Computed values

- Pb5SnZnSe7 in R3m: TPSS calculated minimum direct energy gap 0.726 eV
- TiReSTe3 in P3m1: OFR2 electronic density of states near the Fermi level (within about 0.2 eV) 0.650 states/eV per atom
- Y2Au2In3 in C2/m: DFT (r2SCAN) N(EF) including spin-orbit coupling 0.40 per eV per atom
- Sn6Te5S in C2/m: r2SCAN+rVV10 N(EF) including spin-orbit coupling 0.008 per eV per atom
- TiVS4 in C2/m: r2SCAN+rVV10 net spin moment 0.17 μB/atom
- Cs3HgCl5 in Pnma: r2SCAN+rVV10 energy above the convex hull 8 meV atom⁻¹, cohesion energy 2.94 eV atom⁻¹, density ρ 4.12 g cm⁻³, spin-orbit-corrected formation energy per atom -1.870 eV atom⁻¹
- K2GeO2 in P-1: DFT (r2SCAN) volume per atom 19.9 Å³/atom
- BaGeS3 in P21/c: r2SCAN+rVV10 mh* along b 0.67 mₑ, hole eff. mass (5° from c) 2.5 mₑ, m* of holes at 5° from the normal to (100) 7.4 mₑ
- Sc2HfS5 in Cmcm, electrons: HSE06 + spin-orbit coupling (S²σ/τ)_max at T = 300 K 9.0 ×10¹⁰ W/(m K² s), (S²σ/τ)_max at T = 600 K 26 ×10¹⁰ W/(m K² s), (S²σ/τ)_max at T = 900 K 40 ×10¹⁰ W/(m K² s)
- CuCoB2O5 in P-1: r2SCAN+U density ρ 4.24 g cm⁻³, energy relative to competing phases 86 meV atom⁻¹
- ScSe5 in Cmcm, (010) slab, terminated by 2 Se, with ScSe beneath: r2SCAN+rVV10 outward relaxation of surface Se atoms relative to the slab center 0.03 Å
- ScW4Mo5 in P4/mmm: DFT (r2SCAN) minimum W–Mo interatomic distance 2.68 Å, minimum Sc–Mo interatomic distance 2.90 Å